We ran TASK on MgCdGe$_2$P$_4$ (I$\bar{4}$) and found that its calculated TASK lowest direct band gap minus fundamental band gap is 0.21 eV.
When 2H delafossite cuprous aluminate is calculated with TASK, the calculated TASK lowest direct band gap minus fundamental band gap is 0.57 eV.